First-principles data

Task: estimate the DFT-PBEsol result for InGaAl3P5 (Imm2).
Answer: unit-cell volume 426.1 Å³ and number of formula units Z 2

Task: estimate the r2SCAN+U+rVV10 result for BiCoMn2O6 (Pc).
Answer: volume of the unit cell 428.0 Å³ and number of formula units Z 4

Task: estimate the PET-OMAD-S+D3(BJ) (machine-learned potential) result for Ga2AlAs3 (P3m1, no. 156).
Answer: unit cell volume 132.6 Å³ and number of atoms in the cell 6

Q: What does r2SCAN+D3(BJ) give for Ga4Te3Se (P3m1)?
A: The volume of the unit cell is 231.8 Å³, the number of atoms in the cell is 8 and the volume per atom is 28.98 Å³.

Task: estimate the DFT (r2SCAN) result for La2AsSe (Pmmn).
Answer: volume of the conventional unit cell 232.7 Å³ and number of formula units Z 2

Task: estimate the SevenNet-0 (machine-learned potential) result for YAgF4 (R-3m, no. 166).
Answer: unit cell volume (hexagonal axes) 279.1 Å³, number of formula units Z 3 and volume per atom 15.51 Å³

Q: What does DFT (r2SCAN) give for rhombohedral CsPbF3?
A: The unit cell volume (hexagonal axes, Z = 6) is 662.7 Å³.

Q: What does DFT-PBEsol give for Y4Co4InGa (P4/m, no. 83)?
A: The unit cell volume is 184.1 Å³ and the number of formula units Z is 1.

Task: estimate the PET-MAD-S 1.6 (machine-learned potential) result for Cs2CuInCl6 (Fm-3m, no. 225).
Answer: conventional cell volume (Z = 4) 1068 Å³ and volume per atom 26.69 Å³

Q: What does DFT-PBE give for AlCu (Pm-3m, no. 221)?
A: The unit cell volume is 26.64 Å³ and the number of atoms in the cell is 2.

Task: estimate the DFT (r2SCAN) result for K3Cu2AgP2 (C2/m).
Answer: volume of the conventional unit cell 386.4 Å³, number of formula units Z 2 and volume per atom 24.15 Å³

Q: What does DFT (r2SCAN) give for Cs2LiWAsSe3 (Cc, no. 9)?
A: The conventional cell volume (Z = 4) is 1124 Å³.

Q: What does DFT (r2SCAN) give for Hf2Si (P63/mmc)?
A: The unit cell volume is 109.2 Å³ and the number of formula units Z is 2.

Q: What does MACE-MPA-0 (machine-learned potential) give for BiSbO4 (Cmmm, no. 65)?
A: The cell volume V is 176.9 Å³, the number of formula units Z is 2 and the volume per atom is 14.74 Å³.

Task: estimate the PET-OMat-S (machine-learned potential) result for Ta10AlZn (C2/m, no. 12).
Answer: cell volume 426.0 Å³ and number of formula units Z 2

Q: What does r2SCAN+rVV10 give for Rb2PmSmTe4 (P2/m)?
A: The conventional cell volume (8 atoms) is 305.2 Å³ and the volume per atom is 38.15 Å³.